DFT results

formula	symmetry	system	theory	result
LaSbAs$_2$O$_8$	I-4	-	HSE	formation energy -1.81 eV per atom
V-Fe-Ru compound V$_6$FeRu	Pm-3	-	r²SCAN	modulus of rigidity (G) 85.8 GPa; elastic modulus (E) 226 GPa; Poisson's ratio (μ) 0.32; density ρ 7.39 g/cc; bulk modulus (K) 207 GPa; A^U 0.52
Mn3Co2	R-3m	-	r²SCAN	lightness in the CIE L*a*b* color space 79; CIELAB a* 1; color parameter b* -1; CIELAB chroma 2
scandium indium nitride ScInN$_2$	P3m1	uniaxially strained by -3% along [1-100]	GGA-PBEsol	calculated minimum direct band gap 1.336 eV